Simulation summary

At the r²SCAN level, CoRh<sub>4</sub>CuGa<sub>2</sub> [P4/mmm] shows an E<sub>f</sub> of -0.4 eV per atom.

At the r²SCAN level, PdPtZn2 [I4/mmm] shows an E<sub>f</sub> of -0.6 eV per atom.

At the r²SCAN level, YNiAl<sub>2</sub> [Cmcm] shows an E<sub>f</sub> of -0.7 eV per atom.

According to r²SCAN+rVV10, Rb<sub>2</sub>EuCl<sub>4</sub> [I4/mmm] has an E<sub>f</sub> of -2.5 eV per atom.

At the r²SCAN+rVV10 level, Cs<sub>3</sub>Pb<sub>2</sub>PaTe<sub>6</sub> [C2/m] shows an E<sub>f</sub> of -1.0 eV per atom.

According to r²SCAN, SrMgPt4 [F-43m] has an E<sub>f</sub> of -0.7 eV per atom.

At the r²SCAN+rVV10 level, SrSn<sub>2</sub>Sb [P4/mmm] shows an E<sub>f</sub> of -0.5 eV per atom.

At the r²SCAN level, cobalt monosilicide [Pnma] shows an E<sub>f</sub> of -0.4 eV per atom. Measurements on CoSi (FeSi type, P213) find a formation enthalpy of -24 kcal/mol.

At the r²SCAN level, dicalcium germanate [P-3m1] shows an E<sub>f</sub> of -2.7 eV per atom.

According to r²SCAN+rVV10, Na<sub>2</sub>Zn<sub>2</sub>(C<sub>2</sub>O<sub>4</sub>)<sub>3</sub>·2H<sub>2</sub>O [P2<sub>1</sub>/c] has an E<sub>f</sub> of -1.4 eV per atom.

At the PET-OMat-S (machine-learned potential) level, Ca<sub>3</sub>AuAl<sub>3</sub>Ge<sub>2</sub> [P-62m] shows an E<sub>f</sub> of -0.6 eV per atom.

According to r²SCAN, YPd<sub>4</sub>Cu<sub>2</sub>Ga [R-3m] has an E<sub>f</sub> of -0.5 eV per atom.

According to r²SCAN, Ti5In2Bi [I4/mmm] has an E<sub>f</sub> of -0.2 eV per atom.

According to r²SCAN, ScHf<sub>2</sub>Sn [Cmcm] has an E<sub>f</sub> of -0.3 eV per atom.

According to r²SCAN, YFeCo [Imma] has an E<sub>f</sub> of -0.1 eV per atom.

At the GGA-PBEsol level, ScZr4Cd [Cmmm] shows an E<sub>f</sub> of -0.1 eV per atom.

According to r²SCAN, HfZrCSb [P6<sub>3</sub>mc] has an E<sub>f</sub> of -0.9 eV per atom.

At the r²SCAN level, Zr<sub>2</sub>CuSi [P2<sub>1</sub>/c] shows an E<sub>f</sub> of -0.6 eV per atom.

At the r²SCAN+rVV10 level, HgThSe<sub>4</sub> [P-1] shows an E<sub>f</sub> of -1.1 eV per atom.

At the r²SCAN+rVV10 level, BeGa<sub>2</sub>SnN<sub>4</sub> [I-42m] shows an E<sub>f</sub> of -0.6 eV per atom.

At the SevenNet-0 (machine-learned potential) level, KTl<sub>2</sub>TaO<sub>4</sub> [Cm] shows an E<sub>f</sub> of -1.9 eV per atom.

At the r²SCAN level, LISe [P-4m2] shows an E<sub>f</sub> of -1.0 eV per atom.

At the PET-MAD-S 1.6 (machine-learned potential) level, La<sub>2</sub>C<sub>2</sub>P<sub>4</sub>ClF [Pm] (remark: doubtful: it relaxed to a cell whose proportions differ from the given one's by over 8%) shows an E<sub>f</sub> of -1.0 eV per atom.

At the PET-MAD-S 1.6+D3(BJ) (machine-learned potential) level, ordered Cd<sub>0.6</sub>Hg<sub>0.4</sub>S<sub>0.8</sub>Se<sub>0.2</sub> [I-4m2] shows an E<sub>f</sub> of -0.6 eV per atom.

According to r²SCAN+U, copper(II) tantalate [P2<sub>1</sub>/c] has an E<sub>f</sub> of -2.6 eV per atom.

At the HSE06 level, Ta6CN2 [P312] shows an E<sub>f</sub> of -1.0 eV per atom.

At the r²SCAN level, Fe<sub>7</sub>Al<sub>3</sub> [R-3m] shows an E<sub>f</sub> of -0.1 eV per atom.

At the r²SCAN level, ordered CsK<sub>1.5</sub>Na<sub>0.5</sub>H<sub>2</sub>Cl [C2] shows an E<sub>f</sub> of -0.9 eV per atom.

According to r²SCAN, Al<sub>23</sub>VTe<sub>12</sub>S<sub>24</sub> [P1] has an E<sub>f</sub> of -1.0 eV per atom.

At the B3LYP level, bixbyite lanthanum(III) oxide shows an E<sub>f</sub> of -3.8 eV per atom. When La2O3 (P-3m1) is measured, the formation enthalpy is -1794.1 kJ/mol (298 K).

At the r²SCAN level, CrMn<sub>2</sub>SnN [P4/mmm] shows an E<sub>f</sub> of -0.3 eV per atom.

According to r²SCAN, Mo3Zn2N [P4132] has an E<sub>f</sub> of -0.2 eV per atom.